First-principles data

At the MACE-MPA-0 (machine-learned potential) level, MoOsSe2Te2 (P2/m) shows a cell volume V of 131.5 Å³, a number of formula units Z of 1 and a volume per atom of 21.92 Å³. At the GFN1-xTB (tight binding) level, the cobalt nickel silicide Co<sub>3</sub>NiSi<sub>8</sub> (Cmmm) shows a unit cell volume of 333.4 Å³ and a number of formula units Z of 2. According to r²SCAN+D4, α-titanium nitride bromide (Pmmn) has a cell volume of 110.7 Å³ and a number of formula units Z of 2. According to DFT (r2SCAN), K2Cd2O3 (P21/c) has a cell volume V of 254.8 Å³, a number of formula units Z of 2 and a volume per atom of 18.20 Å³. According to DFT-PBEsol, the strontium tin selenide Sr<sub>2</sub>SnSe<sub>5</sub> (P2<sub>1</sub>2<sub>1</sub>2) has a cell volume (Z = 8) of 1683 Å³ and a volume per atom of 26.30 Å³. At the SevenNet-l3i5 (machine-learned potential) level, the ytterbium tin tungsten oxide YbSnWO<sub>6</sub> (P4mm) shows a volume of the conventional unit cell (9 atoms) of 124.6 Å³. At the DFT (r2SCAN) level, YNiBeB (Cmcm) shows a unit cell volume (Z = 4) of 203.7 Å³ and a volume per atom of 12.73 Å³. At the DFT (r2SCAN) level, intermetallic Y<sub>2</sub>Pd<sub>5</sub>Au<sub>5</sub> (C2/m) shows a volume of the unit cell of 422.6 Å³ and a number of formula units Z of 2. At the DFT-PBE level, intermetallic MnAu<sub>2</sub> (I4/mmm) shows a unit-cell volume of 101.3 Å³ and a number of atoms in the cell of 6. According to r²SCAN+rVV10, the thallium magnesium vanadium oxide TlMgVO<sub>4</sub> (Pnma) has a volume of the unit cell of 385.6 Å³ and a number of formula units Z of 4. At the CHGNet 0.3.0 (machine-learned potential) level, anatase-type zirconium oxide (I4<sub>1</sub>/amd) shows a unit-cell volume (Z = 4) of 178.8 Å³. At the DFT (r2SCAN) level, Cs<sub>3</sub>H<sub>2</sub>I (P-3m1) shows a unit cell volume (Z = 1) of 244.2 Å³. At the DFT-PBEsol level, NaYOS (Pmm2) shows a volume of the conventional unit cell (Z = 1) of 89.52 Å³. At the DFT-PBEsol level, intermetallic Pd<sub>2</sub>Ga<sub>3</sub> (P-3m1) shows a conventional cell volume (5 atoms) of 80.41 Å³. According to DFT (LDA), zirconium titanate (Cmmm) has a unit cell volume of 135.5 Å³ and a number of atoms in the cell of 12. According to DFT-PBEsol, intermetallic W<sub>3</sub>Ag (P2/m) has a unit cell volume of 63.63 Å³ and a number of formula units Z of 1. At the MACE-MPA-0 (machine-learned potential) level, the zirconium palladium oxide ZrPd<sub>2</sub>O<sub>6</sub> (P-31m) shows a cell volume V of 106.5 Å³ and a number of formula units Z of 1. According to r²SCAN+rVV10, the barium silver aluminum sulfide Ba<sub>2</sub>AgAlS<sub>4</sub> (P2<sub>1</sub>/c) has a unit cell volume (Z = 4) of 810.6 Å³. At the SCAN level, bct tin (I4/mmm) shows a volume of the conventional unit cell of 53.70 Å³ and a number of atoms in the cell of 2. At the CHGNet 0.3.0 (machine-learned potential) level, Cs2KNiF6 (Fm-3m) shows a cell volume of 752.0 Å³ and a number of atoms in the cell of 40. According to MACE-MPA-0 (machine-learned potential), the palladium boride Pd<sub>2</sub>B (Pnnm) has a volume of the unit cell of 78.62 Å³ and a number of formula units Z of 2. According to r²SCAN+rVV10, Ba2GaSbS5 (Pnma) has a volume of the unit cell (Z = 4) of 965.2 Å³ and a volume per atom of 26.81 Å³. According to HSE06+D3, CrO(PO<sub>4</sub>) (Pnma) has a volume of the unit cell of 326.2 Å³ and a number of formula units Z of 4. At the hybrid DFT (HSE06) level, the sodium zinc tungsten oxide Na<sub>2</sub>Zn<sub>2</sub>W<sub>2</sub>O<sub>9</sub> (P-3c1) shows a unit cell volume (30 atoms) of 360.3 Å³ and a volume per atom of 12.01 Å³.